Cs2Pb2I2Cl3Br in Amm2 was studied in PBEsol, where its cell volume V equals 772.8 Å³, its number of atoms in the cell equals 20 and its volume per atom equals 38.64 Å³.

Within r2SCAN, AgMg$_{2}$GaTe$_{4}$ in I-42m is found to have a cell volume V (16 atoms) of 516.2 Å³.

Within r2SCAN, CsScTe$_{2}$ in P6$_{3}$/mmc is found to have a cell volume V (Z = 2) of 289.4 Å³ and a volume per atom of 36.18 Å³.

V$_{2}$AlC (vanadium aluminum carbide) in R3m was studied in r2SCAN, where its cell volume V (hexagonal axes) equals 142.0 Å³, its number of formula units Z equals 3 and its volume per atom equals 11.84 Å³.

Within r2SCAN, CaSnCl6 in R-3 is found to have a cell volume V (hexagonal axes) of 635.9 Å³ and a number of formula units Z of 3.

Within r²SCANh, NaAlS2 in C2 is found to have a cell volume V (Z = 2) of 162.1 Å³.

ZrSiO$_{4}$ (zirconium silicate) in P6$_{3}$mc was studied in r2SCAN, where its cell volume V equals 280.3 Å³ and its number of atoms in the cell equals 12.

Within PBE, Ca$_{2}$TiSnO$_{6}$ in P4/mmm is found to have a cell volume V (Z = 1) of 125.9 Å³.

Co$_{3}$Ni$_{20}$B$_{6}$ in Fm-3m was studied in r2SCAN, where its cell volume V equals 1109 Å³ and its number of formula units Z equals 4.

Within r2SCAN, TiCo$_{2}$Ge in Pm-3m is found to have a cell volume V (Z = 4) of 200.1 Å³.

Within PET-MAD-S 1.6 (machine-learned potential), In$_{2}$GaAsBi$_{2}$ in Imm2 is found to have a cell volume V (12 atoms) of 391.7 Å³.

Within r2SCAN, ZrGe$_{2}$ (zirconium digermanide) in Cmcm is found to have a cell volume V of 218.9 Å³ and a number of atoms in the cell of 12.

TaW$_{2}$Ti in Pmmm was studied in EAM (force field), where its cell volume V (Z = 1) equals 66.90 Å³.

In3AlGa2P2As4 in C222 was studied in PBE, where its cell volume V equals 610.9 Å³ and its number of formula units Z equals 2.

W2MoO9 in Cmmm was studied in PBE, where its cell volume V (24 atoms) equals 336.9 Å³.

Within PBEsol, Al2SbAs in P3m1 is found to have a cell volume V of 104.0 Å³, a number of formula units Z of 1 and a volume per atom of 26.01 Å³.